First-principles data

Y2Pt3PdGa2 (#156) was studied in N12, where its density of states N(E) averaged over approximately EF ± 0.2 eV equals 0.510 states/eV per atom.
Within PBEsol, BaMg2Cu2 (#139) (+1.5% uniaxial strain along [001]) is found to have a density of states N(E) averaged over approximately EF ± 0.2 eV of 0.567 states/eV per atom and an applied uniaxial stress (σ > 0 for tension) of 0.553 GPa.
SrRu2S4O2 (#5) (+2% biaxial strain in the (001) plane, other dimensions held) was studied in r²SCAN+SOC, where its density of states N(E) averaged over approximately EF ± 0.2 eV equals 0.463 states/eV per atom, its ΔE vs. the undeformed cell equals 9.621 meV atom⁻¹ and its average in-plane stress (tensile positive) equals 3.910 GPa.
Within r²SCAN, Cd6Au (#148) (on the lattice of Cd6Cu) is found to have a density of states N(E) averaged over approximately EF ± 0.2 eV of 0.252 states/eV per atom.
Pt5Au (#189) (on the lattice of Pt5Cu) was studied in LDA, where its density of states N(E) averaged over approximately EF ± 0.2 eV equals 1.613 states/eV per atom.
Pt6SnSb (#225) was studied in TPSS, where its density of states N(E) averaged over approximately EF ± 0.2 eV equals 0.455 states/eV per atom.
Pd2Al (#140) was studied in PBEsol, where its density of states N(E) averaged over approximately EF ± 0.2 eV equals 0.368 states/eV per atom.
TaNiGa (#189) (-1% biaxial strain in the (0001) plane) was studied in r²SCAN, where its density of states N(E) averaged over approximately EF ± 0.2 eV equals 0.386 states/eV per atom, its ΔE vs. the undeformed cell equals 2.013 meV atom⁻¹ and its average in-plane stress (tensile positive) equals -2.446 GPa.
Within PBEsol, SrFe2Ga5 (#71) is found to have a density of states N(E) averaged over approximately EF ± 0.2 eV of 0.737 states/eV per atom, an electron spin polarization in an energy window around EF of -27.76 %, a Voigt–Reuss–Hill shear modulus of 35.57 GPa, a Hill-averaged Young's modulus of 91.31 GPa, a largest single-site spin moment (m_max) of 1.053 Bohr magnetons and a Poisson's ratio (Voigt–Reuss–Hill average) of 0.283.
Within MS0, BaAgIn2 (#160) is found to have a density of states N(E) averaged over approximately EF ± 0.2 eV of 0.476 states/eV per atom and a mean Fermi speed of 5.922 10⁵ m/s.
Within r²SCAN-L, Hf4IrAu (#123) (+3% uniaxial strain along [001], other dimensions held) is found to have a density of states N(E) averaged over approximately EF ± 0.2 eV of 0.530 states/eV per atom, a ΔE vs. the undeformed cell of 9.481 meV atom⁻¹ and an applied uniaxial stress (σ > 0 for tension) of 5.312 GPa.
Within rMS-RPBEl, ZnCuHf2O6 (#146) is found to have a density of states N(E) averaged over approximately EF ± 0.2 eV of 0.440 states/eV per atom, an electron spin polarization in an energy window around EF of -100 % and a largest single-site spin moment (m_max) of 0.669 Bohr magnetons.
Within vdW-DF-cx, ZrAgCd2 (#123) (on the lattice of ZrAgIn2) is found to have a density of states N(E) averaged over approximately EF ± 0.2 eV of 1.048 states/eV per atom and a mean Fermi speed of 3.356 10⁵ m/s.
Within r²SCAN, CoNi3Si2 (#187) is found to have a density of states N(E) averaged over approximately EF ± 0.2 eV of 0.615 states/eV per atom.
Ti3NbAl4 (#5) was studied in BEEF-vdW (remark: doubtful: the average over energy may be far from the value at the Fermi level itself, and can even change the other way), where its density of states N(E) averaged over approximately EF ± 0.2 eV equals 0.812 states/eV per atom.
ScZrSi2P2 (#99) (on the lattice of ScZrSi2As2) was studied in WC (remark: doubtful), where its density of states N(E) averaged over approximately EF ± 0.2 eV equals 0.515 states/eV per atom.
the BaSrZnAl(11-20) surface (#160) (4.5 Å film) was studied in HSE12, where its density of states N(E) averaged over approximately EF ± 0.2 eV equals 0.686 states/eV per atom.
Within r²SCAN, NbSe (#129) is found to have a density of states N(E) averaged over approximately EF ± 0.2 eV of 0.826 states/eV per atom.
Within LDA, Au2AgIn (#139) is found to have a density of states N(E) averaged over approximately EF ± 0.2 eV of 0.314 states/eV per atom and a mean Fermi speed of 11.97 10⁵ m/s.
Within BEEF-vdW, Ta4Rh (#87) (+1.5% biaxial strain in the (001) plane) is found to have a density of states N(E) averaged over approximately EF ± 0.2 eV of 0.771 states/eV per atom.
LaZrSi (#129) was studied in r²SCAN, where its density of states N(E) averaged over approximately EF ± 0.2 eV equals 1.184 states/eV per atom, its intraband plasma frequency ωp (isotropic average) equals 2.753 eV, its ħω_p,ab equals 2.921 eV, its ħω_p,c equals 2.381 eV, its direction-averaged resistivity scaling figure of merit (ρ0λ) equals 17.16 10⁻¹⁶ Ω m² and its basal-plane resistivity scaling figure of merit (ρ0λ) equals 14.59 10⁻¹⁶ Ω m².
Zr2IrNi3 (R-3m) was studied in r²SCAN, where its density of states N(E) averaged over approximately EF ± 0.2 eV equals 0.806 states/eV per atom.
Within rev-vdW-DF2, Pd3Zn (#47) (on the lattice of Rh3Zn) (remark: doubtful: the average over energy may be far from the value at the Fermi level itself, and can even change the other way) is found to have a density of states N(E) averaged over approximately EF ± 0.2 eV of 0.870 states/eV per atom.
Within r²SCAN, Mn3Co5 (#25) (+1.5% biaxial strain in the (001) plane) is found to have a density of states N(E) averaged over approximately EF ± 0.2 eV of 1.102 states/eV per atom, an electron spin polarization in an energy window around EF of -18.25 % and a largest single-site spin moment (m_max) of 3.123 Bohr magnetons.